When Ga2Sc2Sn (P4/mbm, tetragonal) is calculated with DFT (r2SCAN), the convex hull distance ΔE_hull is 35 meV per atom, the cohesive energy is 4.02 eV atom⁻¹, the DOS at EF is 0.35 per eV per atom, the band-structure Sommerfeld coefficient γ_band is 4.10 mJ/(mol K²), the ρ is 5.82 g/cc and the ΔEf with SOC is -0.618 eV atom⁻¹.
When CuO4Sr2 (I4/mmm, tetragonal) is calculated with DFT (r2SCAN), the convex hull distance ΔE_hull is 33 meV per atom, the cohesive energy is 4.71 eV atom⁻¹, the DOS at EF is 0.18 per eV per atom, the band-structure Sommerfeld coefficient γ_band is 2.87 mJ/(mol K²) and the ρ is 5.54 g/cc.